HSE06 gives AlAuTe$_2$ [I$\bar{4}$2d, tetragonal] a calculated smallest valence-to-conduction band gap at the same k-point of 1.151 eV.
r²SCAN+rVV10 shifted to the HSE06 gap gives PtC$_{10}$N$_2$H$_8$Cl$_2$F$_2$ [P$\bar{1}$, triclinic] a photon energy at which the direct absorption coefficient reaches 1 μm⁻¹ of 4.14 eV, a calculated absorption onset energy minus bandgap of 0.46 eV, a photon energy at which the direct absorption coefficient reaches 10 μm⁻¹ of 4.19 eV, an absorption coefficient at 589 nm from direct transitions of 0.00 per μm and an ideal solar cell efficiency for a 0.5 μm thick absorber with direct absorption only of 0.2 %.
r²SCAN with HSE06 band edges predicts that the ScSi–Ge (100) interface has an electron Schottky barrier of 0.38 eV and a hole Schottky barrier of 0.27 eV.
r2SCAN gives AlIr$_4$La$_2$Si$_3$ [P$\bar{4}$m2, tetragonal] an interband ε$_2$ at 3 eV of 13 and an interband ε$_2$ at 5 eV of 7.9.
r2SCAN gives Au3Ge [Pmm2] a 5d orbital population per Au atom (occupied states) of 9.7, a barycentre of the filled part of the Au 5d band referenced to the Fermi energy of -4.51 eV, a 4s orbital population per Ge atom (occupied states) of 1.8, a barycentre of the filled part of the Ge 4s band referenced to the Fermi energy of -7.93 eV, a 4p orbital population per Ge atom (occupied states) of 2.7 and a barycentre of the filled part of the Ge 4p band referenced to the Fermi energy of -4.24 eV.
HSE06 gives HgCdMgS$_3$ [C222, orthorhombic] an energy relative to the Imm2 ordering of 0.215 meV per atom.
r2SCAN predicts that Zn$_6$MgS$_6$Se [R3m, rhombohedral] (at 1 GPa) has a calculated VBM–CBM gap of 2.3 eV.
r2SCAN predicts that pyrite-type cadmium peroxide has a frequency of the most intense IR-active phonon of 223 cm^-1, an IR intensity of the most intense mode of 361 km/mol, a total IR intensity of 692 km/mol and a max. polar LO freq. of 402 cm^-1.